orthorhombic Nb2AsP [Imm2] by HSE06 → conventional cell volume 131.5 Å³, number of formula units Z 2, volume per atom 16.44 Å³
trigonal Y3P2Bi [P-3m1] by PBEsol → conventional cell volume (Z = 2) 293.1 Å³, volume per atom 24.42 Å³
orthorhombic Bi2Sn2S5 [Pnma] by rev-vdW-DF2 → conventional cell volume 902.9 Å³, number of atoms in the cell 36
AgLuS2 [I41md] by r²SCAN → conventional cell volume (16 atoms) 336.5 Å³
cubic ZrCuAuZn [F-43m] by r²SCAN → conventional cell volume (16 atoms) 261.0 Å³
Li2WO3(TeO3) [P21/c] by vdW-DF2 → conventional cell volume 525.2 Å³, number of atoms in the cell 40
rhombohedral CuInS2 [R3m] by PBEsol → conventional cell volume (hexagonal axes) 248.7 Å³, number of atoms in the cell 12, volume per atom 20.73 Å³
rhombohedral Sb2TeI [R-3m] by r2SCAN+rVV10 → conventional cell volume (hexagonal axes) 844.6 Å³, number of formula units Z 6